First-principles data

| Compound | Space group | Case | Method | Remark | Electron-phonon coupling constant λ | Electrons' mean free path at 300 K [nm] | experiment |
|---|---|---|---|---|---|---|---|
| Na | Im-3m | - | DFT (r2SCAN) | - | 0.162 | 47.96 | electron–phonon coupling constant 0.16 (empirical, from tunnelling, Tc and specific heat) |
| SrCd | Pm-3m | - | DFT (r2SCAN) | - | 0.378 | 7.630 | - |
| gamma-zirconium monohydride | - | +0.75% shear, axes [001] and [100] | DFT (PBEsol) | - | 0.379 | 5.172 | - |
| body-centered tetragonal indium metal | - | uniaxial strain ε = +3% along [100] | DFT (PBEsol) | doubtful | 0.983 | 8.821 | unstrained In (fct, I4/mmm): electron–phonon coupling constant 0.834 (tunnelling spectroscopy) |